GGA-PBEsol predicts that L12 Pt3Ni in Pm-3m (+6.75% shear, axes [110] and [001]) has a lowest zone-center optical phonon frequency (negative if imaginary) of 111.1 1/cm. GGA-PBEsol predicts that cubic RhSn2 in Fm-3m (under biaxial strain of -2% in the (001) plane) has a lowest zone-center optical phonon frequency (negative if imaginary) of 134.7 1/cm. HSE gives orthorhombic NbMo3 in Immm (under 8 GPa pressure) a lowest zone-center optical phonon frequency (negative if imaginary) of 191.2 1/cm. GGA-PBEsol predicts that Ba2Cd2P2O in I4/mmm has a lowest zone-center optical phonon frequency (negative if imaginary) of 16.10 1/cm. r²SCAN predicts that Sr2Ca2Bi2S in I4/mmm (-4.5% uniaxial strain along [001], other dimensions held) has a lowest zone-center optical phonon frequency (negative if imaginary) of 41.10 1/cm. GGA-PBEsol predicts that cubic Ga2O3 in Ia-3 (under 1.5 GPa pressure) has a lowest zone-center optical phonon frequency (negative if imaginary) of 140.5 1/cm, a one-third of the trace of the high-frequency dielectric tensor of 4.302, a static refractive index n(0) averaged over directions of 2.074 and a n_e − n_o of 0.000. In experiments on Ga2O3 (C2/m) at ambient pressure, the refractive index is 1.93. In experiments on Ga2O3 (β, C2/m) at ambient pressure, the electronic permittivity is 3.53. SevenNet-0+D3(BJ) (machine-learned potential) gives SrZnB2O5 in C2 a lowest zone-center optical phonon frequency (negative if imaginary) of 98.12 1/cm. rVV10 predicts that monoclinic PtS6F2 in C2/m has a lowest zone-center optical phonon frequency (negative if imaginary) of 49.86 1/cm.